Computed values

| compound | symmetry | system | functional | remark | result |
|---|---|---|---|---|---|
| PaNCl | Pmmn | - | r2SCAN+rVV10 | - | computed smallest direct gap 0.28 eV; computed band-gap energy (incl. SOC) 0.17 eV |
| BaLaZn4 | No. 44 | - | r2SCAN meta-GGA | - | interband part of Im ε(ω) at a photon energy of 3 eV 7.0; interband part of Im ε(ω) at a photon energy of 5 eV 6.3 |
| BaCu2P4 | No. 139 | - | r2SCAN meta-GGA | - | crystallographic density Dx 4.859 g/cc; average nearest-neighbor distance ⟨dNN⟩ 2.423 Å; a-axis length 6.620 Å; c 6.057 Å; average of the 4 shortest interatomic distances from the Cu site 2.297 Å |
| Rb3VTeSe3 | No. 160 | - | r2SCAN+rVV10 | - | number of electrons in occupied 4p states per Rb atom 6.0; Rb 4p-band center vs. VBM (occupied states) -10.59 eV; number of electrons in occupied 3d states per V atom 3.7; V 3d-band center vs. VBM (occupied states) -1.83 eV; number of electrons in occupied 5s states per Te atom 1.8; Te 5s-band center vs. VBM (occupied states) -9.54 eV |
| SrAg2SiSe3S | No. 1 | - | r2SCAN+rVV10 and r2SCAN | signs depend on the cell's orientation | piezoelectric tensor component e21 0.00 C m⁻²; piezoelectric tensor component e22 -0.04 C m⁻²; piezoelectric tensor component e23 0.12 C m⁻²; piezoelectric tensor component e24 -0.01 C m⁻²; piezoelectric tensor component e25 0.07 C m⁻²; piezoelectric tensor component e26 0.03 C m⁻² |
| tantalum diselenide | No. 42 | - | r2SCAN+rVV10 shifted to the HSE06 gap | - | computed E_onset − Eg 0.10 eV; direct absorption onset at α = 10 μm⁻¹ 0.69 eV; direct-transition absorption coefficient α(589 nm) 9.0 per μm; ideal PCE at 0.5 μm absorber thickness (direct transitions only) 13.5 % |
| Pd2PtTe6 | R-3 | - | PET-OMAD-S (machine-learned potential) | - | arithmetic mean of the Voigt and Reuss shear moduli 30.68 GPa; VRH Young's modulus 81.22 GPa; highest Γ-point phonon frequency of the simulation cell 178.9 cm⁻¹; PdTe2–PtTe2 mixing energy (P-3m1 endmembers as reference) 2.788 meV/atom; Poisson's ratio νH in the Hill approximation 0.324; polycrystalline longitudinal sound velocity 3.602 km s⁻¹ |
| LiSi2N3 | Cmc21 | interstitial N, in the growth that favours it most | r2SCAN with HSE06 band edges | - | E_form at the VBM (q = +3) 3.27 eV; E_form at the VBM (q = +2) 2.54 eV; E_form at the VBM (q = +1) 3.46 eV; E_form at the VBM (q = 0) 6.14 eV; E_form at the VBM (q = -1) 8.99 eV; E_form at the VBM (q = -2) 12.95 eV |
| Sn5Se4(10-1) slab | No. 14 | Se-terminated, with Sn, Sn and Sn beneath, from the bulk band edges | HSE06 hybrid DFT | - | surface EA 4.46 eV |
| Sc2TiN3 | C2/m | - | r2SCAN meta-GGA | - | net spin moment 0.00 Bohr magnetons per atom |
| Y3Co4Ge4 | No. 217 | - | r2SCAN meta-GGA | - | net spin moment 0.00 Bohr magnetons per atom |
| CsCl-type ruthenium aluminide | - | - | r2SCAN meta-GGA | - | perceptual lightness L* 63; redness (a*) 34; b* (CIELAB color) -1; chroma C* 34 |
| orthorhombic-I hafnium dioxide | - | at 600 K | r2SCAN meta-GGA | - | phonon thermal conductivity 7.0 W/mK; isotopically pure lattice thermal conductivity 7.0 W/mK; lattice thermal conductivity at a grain size of 100 nm 5.0 W/mK; lattice thermal diffusivity (D_lat) 2.0 mm²/s; constant-volume heat capacity 3.46 MJ/(m³ K); heat-capacity-weighted anharmonic linewidth (% of frequency) 3.2 |
| CdNpF6 | No. 225 | - | r2SCAN+U | - | magnetisation μ0M 0.21 T |
| NaBaUO4 | No. 107 | - | r2SCAN+U | - | net spin moment 0.00 Bohr magnetons per atom |
| CaGaSn | No. 194 | - | r2SCAN meta-GGA | - | perceptual lightness L* 81; redness (a*) 1; b* (CIELAB color) 0.00; chroma C* 1 |